First-principles data

intermetallic Sc5Sn3 in P6_3/mcm, No. 193
functional: r2SCAN
mean phonon frequency (Sc): 182 cm-1
mean phonon frequency (Sn): 121 cm-1

ordered W0.5Mo0.5 in Fd-3m, No. 227
functional: r2SCAN
mean phonon frequency (W): 156 cm-1
mean phonon frequency (Mo): 208 cm-1

calcium lead oxide (Ca2PbO4) in Pbam, No. 55
functional: r2SCAN
mean phonon frequency (Ca): 227 cm-1
mean phonon frequency (Pb): 136 cm-1
mean phonon frequency (O): 373 cm-1

Ga2Se2S in Cc
functional: r2SCAN
mean phonon frequency (Ga): 176 cm-1
mean phonon frequency (Se): 148 cm-1
mean phonon frequency (S): 258 cm-1

C3H4N4 in P-1, No. 2
functional: r2SCAN+rVV10
mean phonon frequency (C): 880 cm-1
mean phonon frequency (H): 1695 cm-1
mean phonon frequency (N): 681 cm-1

SiS2 in P2_1/c, No. 14
functional: r2SCAN+rVV10
mean phonon frequency (Si): 393 cm-1
mean phonon frequency (S): 265 cm-1

intermetallic YZnSn in P6_3/mmc, No. 194
functional: r2SCAN
mean phonon frequency (Y): 131 cm-1
mean phonon frequency (Zn): 144 cm-1
mean phonon frequency (Sn): 123 cm-1

cesium sodium thallium fluoride (Cs2NaTlF6) in Fm-3m, No. 225
functional: r2SCAN
mean phonon frequency (Cs): 68 cm-1
mean phonon frequency (Na): 192 cm-1
mean phonon frequency (Tl): 119 cm-1
mean phonon frequency (F): 220 cm-1

UVO5 in Pbcm
functional: r2SCAN+U
mean phonon frequency (U): 147 cm-1
mean phonon frequency (V): 352 cm-1
mean phonon frequency (O): 399 cm-1

BiMnVO5 in P-1
functional: r2SCAN+U
mean phonon frequency (Bi): 106 cm-1
mean phonon frequency (Mn): 187 cm-1
mean phonon frequency (V): 412 cm-1
mean phonon frequency (O): 409 cm-1

alpha-Na2S2 in P-62m, No. 189
functional: r2SCAN
mean phonon frequency (Na): 159 cm-1
mean phonon frequency (S): 194 cm-1

Gd2GeCl2 in P-3m1, No. 164
functional: r2SCAN+rVV10
mean phonon frequency (Gd): 103 cm-1
mean phonon frequency (Ge): 165 cm-1
mean phonon frequency (Cl): 157 cm-1